Computed values

Compound & Symmetry & Functional & Result \\
\hline
orthorhombic BaY2O4 (barium yttrium oxide) & Pnma & PBE0 & volume of the conventional unit cell 433.2 Å³; number of atoms in the cell 28; volume per atom 15.47 Å³ \\
Ti2Pt3 & C2/m & EAM (force field) & volume of the unit cell 157.9 Å³; number of formula units Z 2; volume per atom 15.79 Å³ \\
tetragonal MoPd7 intermetallic & I4/mmm & SevenNet-l3i5 (machine-learned potential) & conventional cell volume (16 atoms) 246.5 Å³ \\
SrMgZnN2 & P3 & r2SCAN & conventional cell volume (65 atoms) 899.0 Å³ \\
Ba3HfTi2O9 & P-3m1 & r2SCAN+D3(BJ)-ATM & conventional cell volume (15 atoms) 198.5 Å³; volume per atom 13.23 Å³ \\
tetragonal La2Cu intermetallic & I4/mcm & r2SCAN & conventional cell volume (Z = 4) 347.3 Å³; volume per atom 28.94 Å³ \\
hexagonal VWRuC (vanadium tungsten ruthenium carbide) & P-6m2 & r2SCAN & unit cell volume 96.78 Å³; number of formula units Z 2 \\
In4SiS3 & Fmmm & r2SCAN+D4 & unit-cell volume 689.4 Å³; number of atoms in the cell 32 \\